crystal; space group; case; functional; remark; result
monoclinic HfO2; P21/c; Lu on Hf's site next to interstitial F; PBE0; "the host may rearrange around Lu_Hf–F_i(-1); Lu_Hf–F_i can rearrange into a lower defect; the host may rearrange around F_i(0); F_i can rearrange into a lower defect"; binding energy of the complex (> 0 is attractive) for Lu_Hf^- + F_i^0 -> (Lu_Hf-F_i)^- 0.47 eV
4H-silicon carbide; -; complex formed by a P-for-C substitution and F at an interstitial site; HSE06; -; "binding energy of the complex (> 0 is attractive) for Fermi level in the middle of the gap 0.69 eV; binding energy of the complex (> 0 is attractive) for Fermi level at the conduction band minimum 0.69 eV; binding energy of the complex (> 0 is attractive) for neutral defects 3.83 eV"